{"compound": "Na₃UO₄", "space_group": "I4/mmm", "method": "r2SCAN+SOC", "magnetic moment [μB per atom]": 0.12}
{"compound": "Y₂C electride", "method": "HISS", "remark": "without LO-TO splitting", "highest zone-center phonon [cm⁻¹]": 415}
{"compound": "amorphous Zn₀.₇₁In₀.₂₉O₁.₁₄₅", "method": "r2SCAN+rVV10", "remark": "a learned potential made the glass; this method failed its lab check; its conductivities tend to be low", "Allen-Feldman thermal conductivity at 300 K [W/(m K)]": 0.783, "thermal diffusivity at 300 K [mm²/s]": 0.291}
{"compound": "InAlBSb3", "space_group": "Pmn21", "method": "HSE03", "calculated smallest direct gap [eV]": 0.571}